Simulation summary

[a calculation of effective masses (r²SCAN on HSE06's structure, without spin-orbit coupling)] rhombohedral LaGaO3 (R-3c): mean hole effective mass mh* = 1.51 m_e, DOS effective mass of electrons mde = 0.51 m_e, minimum directional electron effective mass = 0.39 m_e, largest principal value of the conduction-band effective mass tensor = 0.60 m_e, splitting between the lowest and next conduction bands at the conduction band minimum = 0.56 eV, DOS effective mass md* for holes = 7.41 m_e
[r²SCAN, averaged at 300 K] BiCaSbO₆ (P312, #149): mean hole effective mass mh* = 5.02 m_e
[r²SCAN, averaged at 300 K] SrN₆ (Fddd, #70): mean hole effective mass mh* = 5.45 m_e
[r²SCAN, averaged at 300 K] BeCd₂Si₂O₇ (P4̄2₁m, #113): mean hole effective mass mh* = 4.30 m_e
[r²SCAN+U+rVV10, averaged at 300 K] MnBr₂ (Pnnm, #58): mean hole effective mass mh* = 1.19 m_e
[r²SCAN, averaged at 300 K] Li₅AsO₅ (C2/m, #12): mean hole effective mass mh* = 2.99 m_e
[r²SCAN, averaged at 300 K] Ba16Re6O37 (C2/m): mean hole effective mass mh* = 1.58 m_e
[r²SCAN+rVV10, averaged at 300 K] MnLiSb (P4/nmm, #129): mean hole effective mass mh* = 0.87 m_e
[r²SCAN+rVV10, averaged at 300 K] V2O5 (C2/m): mean hole effective mass mh* = 4.54 m_e
[r²SCAN+rVV10, averaged at 300 K] cubic double perovskite CuBiCs₂Br₆: mean hole effective mass mh* = 0.48 m_e
[r²SCAN+rVV10, averaged at 300 K] SnBaS₂ (P2₁/c, #14): mean hole effective mass mh* = 0.66 m_e
[r²SCAN+rVV10, averaged at 300 K] CuLi₄Cl₅ (I4/mmm, #139): mean hole effective mass mh* = 0.99 m_e
[r²SCAN, averaged at 300 K] Sn2TeI2 (R-3m): mean hole effective mass mh* = 0.30 m_e